Calculated properties

formula	symmetry	theory	formation energy [eV per atom]
RuAu3Al4	P4/mmm	DFT-HSE06	-0.41